Simulation summary

At the r2SCAN+U level, KCr<sub>2</sub>SnO<sub>8</sub> (space group P1, #1) shows an effective electron mass at 6° to the a* axis of 8.2 m₀, a m<sub>e</sub>* at 14° from b of 12 m₀ and an electron effective mass along a direction 12° from the reciprocal axis c* of 26 m₀.

At the r2SCAN+rVV10 level, C<sub>16</sub>H<sub>19</sub>ClO<sub>2</sub>S (space group P-1, #2) shows an electron mass parallel to the a-axis of 0.92 m₀ and a conduction-band effective mass at 11° from [01−1] of 18 m₀.

At the r2SCAN+rVV10 level, CsAuTe (space group Pmma, #51) shows an electron mass parallel to the a-axis of 0.18 m₀, a b-axis electron effective mass of 0.62 m₀ and a c-axis electron effective mass of 0.80 m₀.

According to r2SCAN+rVV10, Ba<sub>2</sub>SrSnS<sub>4</sub> (space group Imma, #74) has a b-axis electron effective mass of 0.48 m₀, an electron mass parallel to the a-axis of 0.52 m₀ and a c-axis electron effective mass of 0.57 m₀.